{"compound": "Cs2NaCaBr5", "space_group": "Cmc2_1", "method": "r²SCAN+rVV10", "unit cell volume (Z = 4) [Å³]": 1300, "volume per atom [Å³]": 36.11}
{"compound": "Y4Hf3ZrBi4", "space_group": "C2/m", "method": "HSE06", "unit cell volume (24 atoms) [Å³]": 627.8}
{"compound": "Cs2SnBrCl3I2", "space_group": "Aem2", "method": "r²SCAN", "unit cell volume [Å³]": 1380, "number of formula units Z": 4}
{"compound": "GeO2", "space_group": "P6_322", "method": "r²SCAN", "unit cell volume (Z = 4) [Å³]": 210.2}
{"compound": "Zn5Ge3O8", "space_group": "Cm", "method": "rev-vdW-DF2", "unit cell volume [Å³]": 409.2, "number of atoms in the cell": 32}
{"compound": "Al4Ta3NbO16", "space_group": "Immm", "method": "MACE-MPA-0 (machine-learned potential)", "unit cell volume [Å³]": 510.7, "number of atoms in the cell": 48}
{"compound": "Pd", "method": "MEAM (force field)", "unit cell volume (4 atoms) [Å³]": 58.82, "volume per atom [Å³]": 14.71}
{"compound": "CsB2AsO6", "space_group": "Pna21", "method": "r²SCAN", "unit cell volume [Å³]": 569.2, "number of atoms in the cell": 40}
{"compound": "CaCu5-type LaNi5", "space_group": "P6/mmm", "method": "SevenNet-l3i5 (machine-learned potential)", "unit cell volume [Å³]": 85.44, "number of formula units Z": 1}
{"compound": "Ni2CuSn", "space_group": "Pmmn", "method": "MS1", "unit cell volume [Å³]": 101.8, "number of formula units Z": 2}
{"compound": "Zr2TiPd4Sb4", "space_group": "I-42m", "method": "HSE06", "unit cell volume (Z = 2) [Å³]": 484.7}
{"compound": "ScPbPBr2", "space_group": "P-6m2", "method": "rVV10", "unit cell volume [Å³]": 179.9, "number of formula units Z": 1, "volume per atom [Å³]": 35.98}